Simulation summary

Crystal, Space group, System, Theory, Remark, Result
Ti₂GeO₆, Fddd, -, r2SCAN meta-GGA, -, electron polaron level depth (E_CBM − ε_pol) 0.76 eV; stabilization energy due to electron self-trapping 0.02 eV
AgZnGaF₆, P3̄1c, -, r2SCAN meta-GGA, -, enthalpy of formation -2.41 eV/atom
CaUV2O9, Pmn21, -, r2SCAN meta-GGA, -, n(U 6d) per atom summed over filled states 1.6; U 6d-band center vs. VBM (occupied states) -3.07 eV; n(U 5f) per atom summed over filled states 2.6; U 5f-band center vs. VBM (occupied states) -1.71 eV; n(V 3d) per atom summed over filled states 2.9; V 3d-band center vs. VBM (occupied states) -3.00 eV
SnS0.375Se0.625, Pnma, random alloy, HSE06 hybrid DFT, -, theoretical VBM–CBM gap 1.10 eV
CuAu, Pmma, -, N12, -, wavenumber of the lowest-lying optical phonon at the Brillouin zone centre (negative if imaginary) 42.05 cm⁻¹
ordered LaTe₀.₅S₀.₅, R3̄m, -, optB88-vdW, -, enthalpy of formation -2.01 eV/atom
Mg6InBi, P4/mmm, -, r2SCAN meta-GGA, -, bare conduction-electron plasma energy Ep 6.70 eV; minimum unscreened ħω_p over polarizations 6.43 eV; lowest plasmon frequency 11.80 eV; Q_LSP (−ε′/ε″) at 633 nm 0.56; solar absorptance of an opaque sample 25 %; T_lum (film thickness 10 nm) 14 %
MgCrB₄, Pbam, -, r2SCAN meta-GGA, -, EFG Vzz (Mg) -0.57 ×10²¹ V/m²; magnesium electric field gradient (EFG) asymmetry parameter 0.27; magnitude of CQ(Mg) 2.74 MHz; Mg NQR frequency ν_NQR (highest line) 0.810 MHz; EFG Vzz (Cr) -1.30 ×10²¹ V/m²; chromium electric field gradient (EFG) asymmetry parameter 0.19
Sr₂BaPbS₄, P2/m, -, mBEEF, -, cell volume per atom 29.2 Å3/atom
TlInB₂O₆, R3̄, -, r2SCAN meta-GGA, -, enthalpy of formation -2.02 eV/atom
HfMoTi₂N₄, Pmm2, -, DFT (PBEsol), without LO-TO splitting, highest Γ-point phonon frequency 694 cm⁻¹
Mg3HgS3Se, Cm, -, r2SCAN meta-GGA, -, wavenumber of the lowest-lying optical phonon at the Brillouin zone centre (negative if imaginary) 34.92 cm⁻¹
LaBS₃, Pna2₁, free carriers (electrons), r²SCAN+SOC, -, "S (300 K, doping 1e+18 cm⁻³) -721 μV/K; S (300 K, doping 1e+19 cm⁻³) -522 μV/K; S (300 K, doping 1e+20 cm⁻³) -326 μV/K; S (300 K, doping 1e+21 cm⁻³) -135 μV/K"
indium oxyfluoride, P4₁2₁2, -, r2SCAN meta-GGA, -, electron DOS effective mass 0.30 mₑ; Nc at room temperature 4.2e+18 cm^-3; E_CB2 − E_CB1 4.57 eV; hole effective mass mh* 3.4 mₑ; mdh* 3.1 mₑ; valence-band effective DOS at room temperature 1.4e+20 cm^-3
nickel niobate, P4₂/mnm, -, r²SCAN+DMFT at 600 K, -, relative DMFT spectral weight of the magnetic ions at the poorer gap edge (taken as 0 for no gap or a gap set by a wide band) 1 %
NiRhO4, Cmmm, -, r²SCAN+U, -, ρ_calc 6.32 g/cm³
CuAg₂Se, C2/m, -, HSE06 hybrid DFT, -, theoretical VBM–CBM gap 0.00 eV
CaIrInSn, Cmc2₁, -, r2SCAN meta-GGA, -, "n(Ir 5d) per atom summed over filled states 8.3; iridium 5d band centre (filled states only, Fermi level at zero) -2.39 eV; n(In 5s) per atom summed over filled states 1.3; indium 5s band centre (filled states only, Fermi level at zero) -5.76 eV; n(In 5p) per atom summed over filled states 2.3; indium 5p band centre (filled states only, Fermi level at zero) -3.03 eV"
AuSn₂P, R3̄m, -, r2SCAN meta-GGA, -, N(EF) 0.30 per eV per atom
Y3Pt4Ge2, C2/m, -, r2SCAN meta-GGA, -, mean Y Bader volume 14.6 Å³; mean Pt Bader volume 25.1 Å³; mean Ge Bader volume 17.0 Å³
ZrCoNi₂Be₂, Cmmm, -, r2SCAN meta-GGA, -, ρ_calc 6.96 g/cm³; atomization energy per atom 4.94 eV/atom; D(EF) 0.366 per eV per atom
ordered Hg₀.₇₅Cd₀.₂₅Te, P4̄3m, -, r²SCAN+rVV10, -, real relative permittivity (n² − k²) at 633 nm 15; ε″(633 nm) 11
MoNiIr₂, I4/mmm, -, r2SCAN meta-GGA, -, m(Mo) -0.04 μB; m(Ni) 0.19 μB; m(Ir) 0.05 μB
K₂PtS₂(011) [Immm] on top of Cu₂ZnGeSe₄(001) [I4̄2m], -, -, r²SCAN+rVV10 with HSE06 band edges, -, valence band offset of K₂PtS₂ with respect to Cu₂ZnGeSe₄ -0.43 eV; conduction band offset of K₂PtS₂ with respect to Cu₂ZnGeSe₄ 1.18 eV